Simulation summary

compound	space group	functional	450 nm reflectance [%]	550 nm reflectance [%]	633 nm reflectance [%]	650 nm reflectance [%]
Co3Ir	Pm-3m	DFT-r2SCAN	60	66	64	65